Calculations on holes in the valence band of Sr<sub>2</sub>O<sub>2</sub>F<sub>2</sub> (C2/m) with r2SCAN + SOC yield a Seebeck coefficient at 600 K (doping 1e+18 per cm³) of 732 μV/K, a Seebeck coefficient at 600 K (doping 1e+19 per cm³) of 534 μV/K, a Seebeck coefficient at 600 K (doping 1e+20 per cm³) of 336 μV/K and a Seebeck coefficient at 600 K (doping 1e+21 per cm³) of 147 μV/K.
With DFT-r2SCAN, we obtain for a (010) slab of ordered K<sub>0.75</sub>Li<sub>0.25</sub>Si (Pnma) (top layer a half layer of Li, then K) a surface energy of 0.4 J/m².
With DFT-r2SCAN, we obtain for ordered Ga<sub>0.5</sub>Al<sub>0.5</sub>Sb (I-42d) an electronic permittivity by r2SCAN of 12.19.
Calculations on ordered Hf<sub>0.5</sub>Ti<sub>0.5</sub>Mo<sub>7</sub> (Cmmm) with DFT-r2SCAN yield a unscreened plasma energy of free electrons of 6.45 eV, a least unscreened plasma energy over polarisations of 6.16 eV, a lowest plasmon of 11.12 eV, a plasmonic quality −ε1/ε2 at 633 nm of 0.10, a sunlight absorbed by an opaque piece of 33 % and a daylight through a 10 nm film of 15 %.
Calculations on PaHg<sub>2</sub>Cl<sub>5</sub> (I4/mmm) with r2SCAN+rVV10 yield a nearest neighbours (Pa–Cl) of 2.54 Å and a nearest neighbours (Hg–Hg) of 2.75 Å.
With r2SCAN + SOC, we obtain for holes in the valence band of Hf<sub>2</sub>Sr<sub>3</sub>O<sub>7</sub> (Ccce) a Seebeck coefficient at 600 K (doping 1e+18 per cm³) of 770 μV/K, a Seebeck coefficient at 600 K (doping 1e+19 per cm³) of 572 μV/K, a Seebeck coefficient at 600 K (doping 1e+20 per cm³) of 376 μV/K and a Seebeck coefficient at 600 K (doping 1e+21 per cm³) of 196 μV/K.
With r2SCAN with hybrid band edges, we obtain for amorphous Lu0.6Sr0.4O0.79N0.34 on GaN (remark: a learned potential made the glass; this method failed a lab check: barrier for electrons) an electron barrier of 0.67 eV.
With DFT-r2SCAN, we obtain for Al-site Hg (site 1 of 2) in Al<sub>3</sub>Cu (I4/mmm) (1-in-24 replacement) a lattice constant a of 3.906 Å, a lattice constant c of 7.814 Å, a mean distance from the doped site to its 12 nearest neighbours of 2.826 Å and a change in volume per atom of 1.303 %.
Calculations on In<sub>6</sub>ZnMg<sub>5</sub> (Immm) with DFT-r2SCAN yield a reflectance (450 nm) of 86 %, a reflectance (550 nm) of 85 %, a reflectance (633 nm) of 83 % and a reflectance (650 nm) of 83 %.
Calculations on antiperovskite K<sub>3</sub>OI with DFT-HSE06 yield a calculated band gap of 2.3 eV.
With DFT-r2SCAN, we obtain for GaBaGe (P6<sub>3</sub>/mmc) a volume of 28 Å³ per atom.
With r2SCAN shifted to the HSE06 gap, we obtain for AlRhSc<sub>2</sub> (F-43m) a direct absorption at 589 nm of 120 per μm and an efficiency of an ideal solar cell 0.5 μm thick by direct absorption of 13.4 %.
Calculations on Rh<sub>6</sub>Sc<sub>2</sub>B (Fm-3m) with DFT-r2SCAN yield a density of 9.44 g/cm³, an energy above competing phases of -76 meV/atom, a cohesive energy of 6.00 eV/atom and a states at Fermi level of 0.59 per eV per atom.
With DFT-r2SCAN, we obtain for Pt<sub>2</sub>RuLa<sub>4</sub> (Pbam) a nearest neighbours (La–Ru) of 2.72 Å and a nearest neighbours (La–Pt) of 3.01 Å.
With DFT-r2SCAN, we obtain for Al<sub>5</sub>Ga<sub>8</sub>Zn (I-4) a permittivity at 633 nm (ε1) of -36 and a permittivity at 633 nm (ε2) of 40.
With r2SCAN with HSE06 band edges, we obtain for a H interstitial in cubic yttrium oxide (Ia-3) a transition level above valence band (+1/-1) of 3.38 eV and a transition level below conduction band (+1/-1) of 2.28 eV.
Calculations on α-sodium alanate with DFT-r2SCAN yield a field gradient Vzz (Na) of -0.066 ×10²¹ V/m², a field gradient's asymmetry (Na) of 0.00, a quadrupole coupling size (Na) of 0.167 MHz, a highest NQR line (Na) of 0.084 MHz, a field gradient Vzz (Al) of 0.94 ×10²¹ V/m² and a field gradient's asymmetry (Al) of 0.00.
Calculations on lanthanum indate (P6<sub>3</sub>/mmc) with DFT-PBEsol (remark: without LO-TO splitting) yield a highest zone-center phonon frequency of 619 cm⁻¹.
With r2SCAN + SOC, we obtain for electrons in YZrF7 (P21) a Seebeck coefficient at 600 K (doping 1e+18 per cm³) of -759 μV/K, a Seebeck coefficient at 600 K (doping 1e+19 per cm³) of -560 μV/K, a Seebeck coefficient at 600 K (doping 1e+20 per cm³) of -362 μV/K and a Seebeck coefficient at 600 K (doping 1e+21 per cm³) of -168 μV/K.
Calculations on the (10-10) surface of Sc4Se3S (P-3m1) with DFT-r2SCAN yield a work function of 3.2 eV.
Calculations on PtIrCa<sub>6</sub> (P-31c) with DFT-r2SCAN yield a formation energy of -0.4 eV per atom.
Calculations on Cu<sub>2</sub>TaHfSi<sub>4</sub> (P4mm) with DFT-r2SCAN yield a quadrupole coupling size (Ta) of 664 MHz, a highest NQR line (Ta) of 142 MHz, a field gradient Vzz (Cu) of 1.64 ×10²¹ V/m², a field gradient's asymmetry (Cu) of 0.16, a quadrupole coupling size (Cu) of 8.70 MHz and a highest NQR line (Cu) of 4.37 MHz.
Calculations on AlMgLiF<sub>6</sub> (P321) (absolute temperature 300 K) with DFT-r2SCAN yield a frequency below which heat is carried (50%) of 80 cm-1 and a frequency below which heat is carried (90%) of 186 cm-1.
With DFT-r2SCAN, we obtain for cesium-intercalated graphite (CsC<sub>8</sub>) (P6<sub>2</sub>22) a volume of 14 Å³ per atom.